Simulation summary

hybrid DFT (HSE06) predicts that Sn substituting for Al (Sn_Al) in melt-quenched amorphous Al25Hf12.5O62.5 (at.%) (averaged over sites) (remark: this method missed its lab check; a learned potential made the glass) has a vertical trap level above the valence band edge for q = +1 → 0 of 5.47 eV, a vertical charge transition level below the CBM, charge +1 to 0 of 0.22 eV, a vertical trap level above the valence band edge for q = 0 → +1 of 2.12 eV, a vertical charge transition level below the CBM, charge 0 to +1 of 3.61 eV, a vertical trap level above the valence band edge for q = 0 → -1 of 5.00 eV and a vertical charge transition level below the CBM, charge 0 to -1 of 0.73 eV.

hybrid DFT (HSE06) predicts that In on Si's site in amorphous Si4O5N2 (mean over sites) (remark: this method missed its lab check in oxides; a learned potential made the glass; HSE06 spreads holes too much in silica) has a vertical trap level above the valence band edge for q = 0 → -1 of 2.62 eV, a vertical charge transition level below the CBM, charge 0 to -1 of 3.03 eV, a vertical trap level above the valence band edge for q = -2 → -1 of 3.23 eV and a vertical charge transition level below the CBM, charge -2 to -1 of 2.26 eV.

hybrid DFT (HSE06) gives Li on Hf's site in amorphous HfO2 (mean over sites) (remark: this method missed its lab check; a learned potential made the glass; only 3 of 6 sites gave a value) a vertical trap level above the valence band edge for q = -3 → -2 of 0.40 eV and a vertical charge transition level below the CBM, charge -3 to -2 of 5.18 eV.

hybrid DFT (HSE06) gives Mo on Hf's site in amorphous La2Hf2O7 (mean over sites) (remark: this method missed its lab check; a learned potential made the glass) a vertical trap level above the valence band edge for q = 0 → +1 of 1.89 eV, a vertical charge transition level below the CBM, charge 0 to +1 of 3.44 eV, a vertical trap level above the valence band edge for q = 0 → -1 of 4.86 eV, a vertical charge transition level below the CBM, charge 0 to -1 of 0.48 eV, a vertical trap level above the valence band edge for q = -1 → 0 of 2.47 eV and a vertical charge transition level below the CBM, charge -1 to 0 of 2.86 eV.

hybrid DFT (HSE06) predicts that the Li interstitial (Li_i) in melt-quenched amorphous Te33.33O66.67 (at.%) (averaged over sites) (remark: this method missed its lab check; a learned potential made the glass; only 2 of 6 sites gave a value) has a vertical trap level above the valence band edge for q = 0 → +1 of 1.53 eV and a vertical charge transition level below the CBM, charge 0 to +1 of 2.39 eV.

hybrid DFT (HSE06) predicts that Br on O's site in amorphous TiO2 (mean over sites) (remark: this method missed its lab check; a learned potential made the glass; only 1 of 6 sites gave a value) has a vertical trap level above the valence band edge for q = +1 → 0 of 4.05 eV and a vertical charge transition level below the CBM, charge +1 to 0 of 0.22 eV.

hybrid DFT (HSE06) gives Zr on Al's site in amorphous MgAl2O4 (mean over sites) (remark: this method missed its lab check; a learned potential made the glass) a vertical trap level above the valence band edge for q = 0 → +1 of 2.96 eV and a vertical charge transition level below the CBM, charge 0 to +1 of 2.22 eV.

hybrid DFT (HSE06) gives interstitial Na in amorphous Si3N4 (mean over sites) (remark: this method missed its lab check in oxides; a learned potential made the glass; only 1 of 6 sites gave a value) a vertical trap level above the valence band edge for q = 0 → +1 of 1.33 eV and a vertical charge transition level below the CBM, charge 0 to +1 of 2.85 eV.

hybrid DFT (HSE06) gives Al substituting for Si (Al_Si) in melt-quenched amorphous Hf16.67Si16.67O66.67 (at.%) (averaged over sites) (remark: this method missed its lab check; a learned potential made the glass) a vertical trap level above the valence band edge for q = 0 → -1 of 3.15 eV and a vertical charge transition level below the CBM, charge 0 to -1 of 2.79 eV.

hybrid DFT (HSE06) gives P substituting for O (P_O) in melt-quenched amorphous Si33.33O66.67 (at.%) (averaged over sites) (remark: this method missed its lab check; a learned potential made the glass; HSE06 spreads holes too much in silica) a vertical trap level above the valence band edge for q = -1 → 0 of 3.81 eV and a vertical charge transition level below the CBM, charge -1 to 0 of 3.68 eV.

hybrid DFT (HSE06) gives P substituting for Si (P_Si) in melt-quenched amorphous La18.18Si18.18O63.64 (at.%) (averaged over sites) (remark: this method missed its lab check; a learned potential made the glass) a vertical trap level above the valence band edge for q = -1 → 0 of 0.90 eV and a vertical charge transition level below the CBM, charge -1 to 0 of 4.94 eV.

hybrid DFT (HSE06) predicts that the C interstitial (C_i) in melt-quenched amorphous Sr20Ti20O60 (at.%) (averaged over sites) (remark: this method missed its lab check; a learned potential made the glass; only 2 of 6 sites gave a value) has a vertical trap level above the valence band edge for q = +2 → +1 of 4.52 eV, a vertical charge transition level below the CBM, charge +2 to +1 of 0.20 eV, a vertical trap level above the valence band edge for q = -3 → -2 of 1.88 eV, a vertical charge transition level below the CBM, charge -3 to -2 of 3.02 eV, a vertical trap level above the valence band edge for q = -3 → -4 of 4.44 eV and a vertical charge transition level below the CBM, charge -3 to -4 of 0.46 eV.

hybrid DFT (HSE06) gives the Ag interstitial (Ag_i) in melt-quenched amorphous Al25Si12.5O62.5 (at.%) (averaged over sites) (remark: this method missed its lab check; a learned potential made the glass; HSE06 spreads holes too much in silica) a vertical trap level above the valence band edge for q = 0 → +1 of 2.56 eV, a vertical charge transition level below the CBM, charge 0 to +1 of 3.18 eV, a vertical trap level above the valence band edge for q = 0 → -1 of 5.65 eV, a vertical charge transition level below the CBM, charge 0 to -1 of 0.08 eV, a vertical trap level above the valence band edge for q = -1 → 0 of 2.52 eV and a vertical charge transition level below the CBM, charge -1 to 0 of 3.22 eV.

hybrid DFT (HSE06) gives Re substituting for W (Re_W) in melt-quenched amorphous W25O75 (at.%) (averaged over sites) (remark: this method missed its lab check; a learned potential made the glass; only 2 of 6 sites gave a value) a vertical trap level above the valence band edge for q = 0 → -1 of 3.59 eV and a vertical charge transition level below the CBM, charge 0 to -1 of 0.00 eV.

hybrid DFT (HSE06) gives interstitial Fe in amorphous ZrO2 (mean over sites) (remark: this method missed its lab check; a learned potential made the glass) a vertical trap level above the valence band edge for q = +2 → +1 of 4.64 eV, a vertical charge transition level below the CBM, charge +2 to +1 of 0.62 eV, a vertical trap level above the valence band edge for q = +1 → +2 of 2.54 eV, a vertical charge transition level below the CBM, charge +1 to +2 of 2.67 eV, a vertical trap level above the valence band edge for q = 0 → +1 of 3.61 eV and a vertical charge transition level below the CBM, charge 0 to +1 of 1.65 eV.

hybrid DFT (HSE06) predicts that interstitial N in amorphous InGaZnO₄ (mean over sites) (remark: this method missed its lab check; a learned potential made the glass; only 1 of 6 sites gave a value) has a vertical trap level above the valence band edge for q = +1 → 0 of 3.13 eV, a vertical charge transition level below the CBM, charge +1 to 0 of -0.36 eV, a vertical trap level above the valence band edge for q = 0 → -1 of 3.75 eV and a vertical charge transition level below the CBM, charge 0 to -1 of -1.13 eV.